First-principles data

| compound | space group | functional | result |
|---|---|---|---|
| MgSc2O4 | Fd-3m, No. 227 | r²SCAN | unit cell volume 669.2 Å³; number of formula units Z 8 |
| cubic ZrO2 | Fm-3m | HISS | cell volume V 129.5 Å³; number of formula units Z 4 |
| rhombohedral Ba2BiSbO6 | - | PBEsol | unit cell volume (hexagonal axes) 466.6 Å³; number of atoms in the cell 30; volume per atom 15.55 Å³ |
| Zr2BC | Amm2, No. 38 | rev-vdW-DF2 | conventional cell volume 102.2 Å³; number of formula units Z 2 |
| Mn2Co3CuNi2 | Fmmm, No. 69 | PET-OMat-S (machine-learned potential) | volume of the unit cell 364.2 Å³; number of atoms in the cell 32 |
| BAlNP | Pmm2 | PBEsol | volume of the conventional unit cell 44.30 Å³; number of atoms in the cell 4 |
| BBi | R-3m | r2SCAN+rVV10 | cell volume (hexagonal axes) 1604 Å³; number of atoms in the cell 72 |
| BiSb3Se2Te4 | Pm, No. 6 | PBE+D3(BJ) | volume of the conventional unit cell 302.1 Å³; number of atoms in the cell 10 |
| TiS2 | P4_2/mnm, No. 136 | r²SCAN | cell volume (6 atoms) 117.8 Å³; volume per atom 19.63 Å³ |
| BaHg2(BO3)2 | P-1, No. 2 | r²SCAN | unit cell volume 162.5 Å³; number of atoms in the cell 11 |
| ScCuSnS3 | P2_1/m, No. 11 | HSE06 | unit cell volume 240.4 Å³; number of formula units Z 2 |
| Ge3S2Cl2 | C2/m, No. 12 | r2SCAN+rVV10 | volume of the conventional unit cell (14 atoms) 318.5 Å³; volume per atom 22.75 Å³ |
| Cs2AuPO4 | Cc | r²SCAN | unit cell volume (32 atoms) 739.8 Å³ |
| LaPt3Ag2 | P6/mmm | r²SCAN | volume of the conventional unit cell 116.5 Å³; number of formula units Z 1; volume per atom 19.41 Å³ |
| YCuGa | C2/m, No. 12 | SevenNet-0 (machine-learned potential) | unit cell volume 230.8 Å³; number of atoms in the cell 12 |
| SnS2 | P42/mnm | PBEsol | unit cell volume 139.5 Å³; number of atoms in the cell 6; volume per atom 23.25 Å³ |
| GaAuO3 | Cmmm | PBEsol | cell volume 229.6 Å³; number of atoms in the cell 20 |
| NaBaYF6 | P3, No. 143 | r²SCAN | volume of the unit cell (9 atoms) 127.8 Å³; volume per atom 14.20 Å³ |
| C3H8MnN2O6 | Pna21 | r2SCAN+U+rVV10 | unit cell volume 795.2 Å³; number of formula units Z 4 |
| Hg2ZnSeTe2 | I-4m2, No. 119 | Stillinger-Weber (force field) | cell volume (12 atoms) 359.8 Å³ |
| Cs3MoO3Br3 | R3, No. 146 | PBEsol | unit cell volume (hexagonal axes) 885.5 Å³; number of formula units Z 3; volume per atom 29.52 Å³ |
| Pb4Al2TaNbO12 | I4/mmm, No. 139 | r2SCAN+rVV10 | volume of the unit cell 485.1 Å³; number of atoms in the cell 40 |
| Sc7Hf | Fm-3m, No. 225 | r²SCAN | unit cell volume 785.6 Å³; number of formula units Z 4 |
| TaNb4VN6 | P4/mmm, No. 123 | PBEsol | cell volume (Z = 1) 122.7 Å³ |